Au₂CdSiTe₄ (I4̄2m) by DFT-LDA -> unit cell volume 473.6 Å³, number of atoms in the cell 16
CrVF6 (R-3) by r2SCAN meta-GGA -> unit cell volume (hexagonal axes, 24 atoms) 286.8 Å³
NbMoS4 (P-6m2) by DFT-LDA -> unit cell volume (6 atoms) 105.0 Å³, volume per atom 17.50 Å³
β-dimagnesium silicide by B3LYP -> unit cell volume (12 atoms) 257.6 Å³
In₂GeBr₂I₂ (C2/m) by r2SCAN meta-GGA (remark: doubtful: it relaxed to a cell whose proportions differ from the given one's by over 8%) -> unit cell volume 491.7 Å³, number of formula units Z 2, volume per atom 35.12 Å³
RbLaS₂ (R3̄m) by DFT (PBEsol) -> unit cell volume (hexagonal axes, Z = 3) 356.7 Å³
YSnGe (Cmcm) by rev-vdW-DF2 -> unit cell volume (Z = 4) 282.6 Å³
YCu₃Sc₂S₆ (R3) by r2SCAN meta-GGA -> unit cell volume (hexagonal axes, Z = 3) 676.4 Å³
Sn₂FeNbO₆ (Amm2) by DFT (PBE) -> unit cell volume (Z = 2) 279.8 Å³, volume per atom 13.99 Å³
Na4H(OH)3 (P1) by r2SCAN+rVV10 -> unit cell volume (Z = 1) 113.6 Å³
stannous sulfide (P4/nmm) by optB86b-vdW -> unit cell volume (4 atoms) 100.2 Å³, volume per atom 25.04 Å³
Os₂Be (I4/mmm) by DFT (PBEsol) -> unit cell volume (Z = 2) 70.86 Å³, volume per atom 11.81 Å³
V2W3O14 (Cm) by r2SCAN+D4 -> unit cell volume 520.2 Å³, number of formula units Z 2
Mn₃FePd₄ (P2/m) by DFT (PBEsol) -> unit cell volume 112.4 Å³, number of atoms in the cell 8, volume per atom 14.06 Å³
Hf₃Pd₂Al₃ (P6̄2m) by HSE12s -> unit cell volume (Z = 1) 146.6 Å³, volume per atom 18.32 Å³
Al₂Nb₈V₅Te₂₄ (R3̄m) by r2SCAN+rVV10 -> unit cell volume (hexagonal axes) 3109 Å³, number of atoms in the cell 117
Mn₂FeGa (P4/mmm) by HSE06 hybrid DFT (remark: doubtful: it relaxed to a cell whose proportions differ from the given one's by over 8%) -> unit cell volume (4 atoms) 60.51 Å³, volume per atom 15.13 Å³
Ba₃SrAg₄Se₆ (Cm) by SevenNet-0 (machine-learned potential) -> unit cell volume 799.7 Å³, number of formula units Z 2
Ti₅Ge (Cmmm) by r2SCAN meta-GGA -> unit cell volume 198.7 Å³, number of formula units Z 2, volume per atom 16.56 Å³
MgCu₂SiSSe₃ (Cm) by DFT (PBEsol) -> unit cell volume (Z = 2) 331.5 Å³
C₁₂H₁₀Cl₂ZnN₂O₄ (P1̄) by r2SCAN+D3(BJ) -> unit cell volume 318.9 Å³, number of formula units Z 1
Ge₇Si₃ (R3m) by r2SCAN meta-GGA -> unit cell volume (hexagonal axes) 657.4 Å³, number of formula units Z 3
Li2PNbS6 (R3) by PBE+D3(BJ) -> unit cell volume (hexagonal axes) 583.9 Å³, number of formula units Z 3, volume per atom 19.46 Å³
tantalum disilicide (C2/m) by PET-OMAD-S (machine-learned potential) -> unit cell volume 190.5 Å³, number of atoms in the cell 12, volume per atom 15.87 Å³
Sr₂Ca₂Mg₂AsP₃ (Cm) by DFT (PBEsol) -> unit cell volume 490.3 Å³, number of formula units Z 2
WAlCrN₃ (R32) by SevenNet-l3i5 (machine-learned potential) -> unit cell volume (hexagonal axes, 36 atoms) 333.8 Å³, volume per atom 9.271 Å³
Sr₄SnTe₅ (R3̄m) by PET-MAD-S 1.6 (machine-learned potential) -> unit cell volume (hexagonal axes) 1098 Å³, number of atoms in the cell 30, volume per atom 36.60 Å³
CuIn₂Sn₂ (P4bm) by r2SCAN meta-GGA -> unit cell volume (10 atoms) 235.1 Å³
Sc₅AlSe₄ (I4/m) by r2SCAN meta-GGA -> unit cell volume 417.2 Å³, number of atoms in the cell 20
ScCu2 (I4/mmm) by r2SCAN+rVV10 -> unit cell volume (Z = 2) 87.90 Å³, volume per atom 14.65 Å³
Al₂B₂N₃P (Pmm2) by PBE+D3(BJ) -> unit cell volume (8 atoms) 103.9 Å³, volume per atom 12.99 Å³
WO3 (Pm-3m) by PET-OMAD-S (machine-learned potential) -> unit cell volume 55.13 Å³, number of atoms in the cell 4